Task: estimate the r2SCAN meta-GGA result for NpCe2Na3S6 (C2/m).
Answer: net magnetic moment 0.50 μB/atom

Task: estimate the MGGAC result for AgNi3Co2 (P4/mmm) (+1.5% biaxial strain parallel to (001)).
Answer: net magnetic moment 0.97 μB/atom

Q: What does HSE06+D3 give for BiAsSe3 (R3m)?
A: The net magnetic moment is 0.00 μB/atom.

Q: What does r2SCAN meta-GGA give for thortveitite-type cadmium pyroarsenate?
A: The net magnetic moment is 0.00 μB/atom.

Task: estimate the r2SCAN meta-GGA result for SnAlIn (P6_3/mmc).
Answer: net magnetic moment 0.00 μB/atom

Q: What does r2SCAN+U give for NiSrP2O7 (P2_1/c)?
A: The net magnetic moment is 0.00 μB/atom.

Task: estimate the r2SCAN meta-GGA result for Ga3Co4Hf (P4/mmm).
Answer: net magnetic moment 0.00 μB/atom

Q: What does r2SCAN+rVV10 give for Zr3TiBi4 (Pmmn)?
A: The net magnetic moment is 0.00 μB/atom.

Task: estimate the r2SCAN+rVV10 result for Al16Ru7Sc6 (Fm-3m).
Answer: net magnetic moment 0.00 μB/atom

Q: What does HSEsol give for Ni3Li (Pmm2)?
A: The net magnetic moment is 0.47 μB/atom.

Q: What does r2SCAN+rVV10 give for Pd2NpSb (Pnma) (remark: the magnetic order is undecided)?
A: The net magnetic moment is 0.00 μB/atom.

Task: estimate the HSEsol result for Sc2ZnO4 (Fd-3m).
Answer: net magnetic moment 0.00 μB/atom

Task: estimate the r2SCAN+U result for NaCoPO4 (sodium cobalt phosphate) (P2_1/c).
Answer: net magnetic moment 0.00 μB/atom

Task: estimate the r2SCAN+D4 result for MoCeO4Cl (Pc).
Answer: net magnetic moment 0.00 μB/atom

Task: estimate the r2SCAN meta-GGA result for Sr2MgOsO6 (I4/m).
Answer: net magnetic moment 0.20 μB/atom

Task: estimate the r2SCAN meta-GGA result for Ir3Cr2B5 (Imm2).
Answer: net magnetic moment 0.00 μB/atom

Q: What does r2SCAN+rVV10 give for MnAg5Br12 (C2/m)?
A: The net magnetic moment is 0.00 μB/atom.

Task: estimate the r2SCAN+rVV10 result for FeK2GeTe4 (I-42m).
Answer: net magnetic moment 0.50 μB/atom

Q: What does r2SCAN meta-GGA give for Pt9V2Mg (P4/mmm)?
A: The net magnetic moment is 0.00 μB/atom.

Task: estimate the r2SCAN meta-GGA result for Pt3Ni4V2 (C2/m).
Answer: net magnetic moment 0.00 μB/atom

Q: What does r2SCAN+U give for TiK2CsF6 (P2_1/c)?
A: The net magnetic moment is 0.10 μB/atom.

Q: What does r2SCAN meta-GGA give for AgNaK2F6 (Fm-3m)?
A: The net magnetic moment is 0.00 μB/atom.

Task: estimate the MS2 result for β-triniobium octabromide (remark: in its own antiferromagnetic order).
Answer: net magnetic moment 0.00 μB/atom

Q: What does DFT (PBEsol) give for Rh3Pt12Co (P4/mmm)?
A: The net magnetic moment is 0.22 μB/atom.

Q: What does r2SCAN+U give for CrMnCoO4 (P4_122)?
A: The net magnetic moment is 0.00 μB/atom.

Task: estimate the r2SCAN meta-GGA result for ScMg11Cd (C2/m).
Answer: net magnetic moment 0.00 μB/atom

Q: What does r2SCAN+U give for FeLaTeO6 (P-31c)?
A: The net magnetic moment is 0.00 μB/atom.

Q: What does r2SCAN+rVV10 give for Ni2Ac2Cl (R-3m) (remark: the magnetic order is undecided)?
A: The net magnetic moment is 0.07 μB/atom.

Q: What does LAK give for Nb2CoLaO7Br (P4/mmm)?
A: The net magnetic moment is 0.25 μB/atom.

Task: estimate the r2SCAN+rVV10 result for C18H20MnN4O6S2 (P-1).
Answer: net magnetic moment 0.10 μB/atom

Q: What does r2SCAN meta-GGA give for CuSr2F6 (Pba2)?
A: The net magnetic moment is 0.11 μB/atom.

Task: estimate the r2SCAN+U result for Rb3VF6 (P-1).
Answer: net magnetic moment 0.20 μB/atom